Within PBEsol, ordered Hf$_{0.25}$Ti$_{0.75}$Se$_{2}$ [C2/m] is found to have a conventional cell volume of 517.1 Å³, a number of atoms in the cell of 24 and a volume per atom of 21.55 Å³.

In$_{3}$Te$_{2}$ [R-3m] was studied in r2SCAN+rVV10, where its unit cell volume (hexagonal axes) equals 452.1 Å³, its number of formula units Z equals 3 and its volume per atom equals 30.14 Å³.

calcium carbide [I4/mmm] was studied in PBE, where its cell volume equals 96.72 Å³, its number of formula units Z equals 2 and its volume per atom equals 16.12 Å³.

Within SevenNet-l3i5 (machine-learned potential), TiZrSi$_{2}$O$_{8}$ [P-4m2] is found to have a unit cell volume of 269.7 Å³, a number of formula units Z of 1 and a volume per atom of 22.48 Å³.

Within PBEsol, VTl$_{3}$Se$_{3}$S [R3m] is found to have a unit-cell volume (hexagonal axes) of 660.8 Å³ and a number of formula units Z of 3.

gold difluoride [I4/mcm] was studied in r2SCAN, where its unit cell volume (Z = 8) equals 361.0 Å³.

AlPt$_{2}$ZrCa [I-4m2] was studied in PET-OMAD-S (machine-learned potential), where its volume of the unit cell (Z = 2) equals 204.7 Å³.

Ba2AuInO4 [P4/mmm] was studied in PBEsol, where its volume of the conventional unit cell equals 145.4 Å³ and its number of formula units Z equals 1.

Within PBEsol, ordered W$_{0.5}$Mo$_{0.5}$Si$_{2}$ [Cmme] is found to have a unit cell volume (24 atoms) of 319.5 Å³.

Within PBEsol, SrNi2SiGe [Fmm2] is found to have a cell volume V (Z = 4) of 334.4 Å³ and a volume per atom of 16.72 Å³.

ordered Zr$_{0.25}$Hf$_{0.75}$O$_{2}$ [Cmmm] was studied in PBE, where its cell volume (24 atoms) equals 309.8 Å³.

Heusler Fe2MnAl [Fm-3m] was studied in revTPSS, where its cell volume V equals 175.5 Å³ and its number of formula units Z equals 4.

rhombohedral bismuth selenide [R-3m] was studied in MACE-MPA-0+D3(BJ) (machine-learned potential), where its unit cell volume (hexagonal axes, Z = 3) equals 424.3 Å³.

Within r2SCAN, Nb$_{2}$CBi [P-3m1] is found to have a cell volume V of 145.8 Å³ and a number of formula units Z of 2.

Bi$_{2}$Rb$_{2}$O$_{5}$ [P1] was studied in PBEsol (remark: doubtful: a reported test of magnetic order or of stability may not show what is said of it), where its unit-cell volume (9 atoms) equals 186.8 Å³ and its volume per atom equals 20.75 Å³.

Within PBEsol, Fe2GaN [P21] is found to have a volume of the conventional unit cell (Z = 2) of 83.02 Å³.

Within r2SCAN, LaRbO$_{2}$ [R-3m] is found to have a conventional cell volume (hexagonal axes) of 237.2 Å³ and a number of atoms in the cell of 12.

Within HSE06, AlGaPd$_{2}$Sr [I-4m2] is found to have a unit cell volume of 204.0 Å³ and a number of formula units Z of 2.

LiRh$_{7}$ [Fm-3m] was studied in HSE06, where its volume of the unit cell (Z = 4) equals 423.1 Å³.

rock-salt scandium monosulfide was studied in PBEsol, where its cell volume V equals 136.0 Å³, its number of atoms in the cell equals 8 and its volume per atom equals 17.01 Å³.

Within AM05, MgZn3S4 [P3m1] is found to have a cell volume V (8 atoms) of 160.4 Å³ and a volume per atom of 20.05 Å³.

Within PBEsol, wurtzite gallium antimonide is found to have a volume of the conventional unit cell (4 atoms) of 114.1 Å³.

C$_{5}$H$_{5}$BO$_{4}$ [P2$_{1}$/c] was studied in r2SCAN+D3(BJ), where its unit cell volume equals 568.9 Å³ and its number of formula units Z equals 4.

Within r2SCAN, PtMn$_{2}$SrTe$_{6}$ [P1] is found to have a unit-cell volume (Z = 8) of 2513 Å³.

rhombohedral antimony [R-3m] was studied in PBE, where its volume of the unit cell (hexagonal axes) equals 190.6 Å³, its number of atoms in the cell equals 6 and its volume per atom equals 31.76 Å³.

In$_{5}$N$_{4}$As [R3m] was studied in PBEsol, where its unit cell volume (hexagonal axes) equals 526.9 Å³ and its number of formula units Z equals 3.

YIn$_{4}$As$_{3}$N$_{8}$ [P3m1] was studied in PBEsol, where its volume of the conventional unit cell equals 244.0 Å³ and its number of formula units Z equals 1.

InGa2AlSb4 [Ama2] was studied in PBEsol, where its volume of the unit cell equals 968.2 Å³ and its number of formula units Z equals 4.

UMoO5 [C2/c] was studied in r2SCAN+U, where its cell volume V (Z = 4) equals 382.5 Å³.

WBaS$_{4}$ [I4$_{1}$/a] was studied in r2SCAN+D3(BJ), where its volume of the unit cell (24 atoms) equals 676.5 Å³ and its volume per atom equals 28.19 Å³.

Within HSE06, Li$_{2}$RbKTe$_{2}$ [P4mm] is found to have a cell volume V of 187.8 Å³, a number of formula units Z of 1 and a volume per atom of 31.31 Å³.

Pd$_{2}$ZrSc$_{3}$ [P4/mmm] was studied in HSE06, where its unit cell volume equals 119.7 Å³ and its number of formula units Z equals 1.